Calculated properties

Q: What does HSE06+D3 give for W4(N2H)(N3)23 (space group P1)?
A: The magnetic moment is 0.0 μB/atom.

Q: What does DFT (PBEsol) give for HfCoGa₅ intermetallic (space group #123)?
A: The density of states within about 0.2 eV of the Fermi level is 0.356 states/eV per atom.

Q: What does r²SCAN+rVV10 give for Au(001) on SiC(11−20) (4H structure) (remark: this method failed its lab check)?
A: The work of separation is 2.25 J/m², the work of adhesion (at most twice the metal's surface energy) is 2.25 J/m² and the contact angle is 52 degrees.
When Au on SiC is measured, the work of adhesion is 0.26 J/m² (1423 K, liquid metal).

Task: estimate the r2SCAN meta-GGA result for yttrium tantalum nitride (Y₄TaN₅) (space group #79).
Answer: interband ε2 (3 eV) 1.6 and interband ε2 (5 eV) 5.4

Task: estimate the r²SCAN+U result for scandium vanadium oxide (Sc₇V₉O₂₄) (space group #1).
Answer: bulk modulus 196 GPa

Q: What does r2SCAN meta-GGA give for cesium scandium aluminum telluride (Cs₂ScAlTe₄) (space group #5) ((001) in-plane biaxial strain of +3%)?
A: The lattice constant a is 8.708 Å, the lattice constant b is 14.03 Å, the lattice constant c is 6.593 Å, the density is 3.822 g/cm³, the mean distance to the nearest neighbour is 3.005 Å and the shortest distance from Te to its first shell of neighbours is 2.641 Å.

Task: estimate the HSE06 hybrid DFT result for the point defect Coᵢ in t-ZrO₂ (remark: further charges may be stable).
Answer: emission width at 300 K (hole capture at charge +1) 0.62 eV

Q: What does r2SCAN meta-GGA give for TiAuGa intermetallic (space group #194)?
A: The electrons per atom (filled shells, Ti 3d) is 2.9, the band centre from the Fermi level (filled shells, Ti 3d) is -1.88 eV, the electrons per atom (filled shells, Au 5d) is 9.5, the band centre from the Fermi level (filled shells, Au 5d) is -5.79 eV, the electrons per atom (filled shells, Ga 4s) is 1.3 and the band centre from the Fermi level (filled shells, Ga 4s) is -7.39 eV.

Q: What does r²SCAN+rVV10 give for Fm3̄m ScS (100) on a P6₃/mmc BN (0001) substrate (remark: this method failed a lab check: work of separation)?
A: The work of separation is 0.366 J/m².

Task: estimate the an optimally tuned hybrid (PBE-based) result for MgSi₄C₄ (space group #166).
Answer: computed excess of the least direct gap over the band gap, by the optimally tuned hybrid 1.84 eV, tuned share of exact exchange at short range 21.4 % and spread of the Wannier function that it's tuned on 2.16 Å²

Q: What does r2SCAN meta-GGA give for Pt₄NiPd₃Au₄Ga₄ (space group #107)?
A: The volume is 15 Å³/atom.

Task: estimate the r2SCAN meta-GGA result for Zr₈C₂N₃ (space group #12).
Answer: mean Bader basin volume (Zr) 16.3 Å³, mean Bader basin volume (C) 15.2 Å³ and mean Bader basin volume (N) 12.7 Å³